DFT results

1. orthorhombic ClISn (Imma, #74): r2SCAN+rVV10 cell volume 444.8 Å³, number of atoms in the cell 12
2. monoclinic CsHSeO$_{4}$ (cesium hydrogen selenate) (P2$_{1}$/c, #14): SevenNet-0 (machine-learned potential) cell volume 542.9 Å³, number of atoms in the cell 28, volume per atom 19.39 Å³
3. ilmenite lithium niobate: vdW-DF-C09 cell volume (hexagonal axes, Z = 6) 331.8 Å³, volume per atom 11.06 Å³
4. Hf4NiGe (I422): r2SCAN cell volume (Z = 2) 223.0 Å³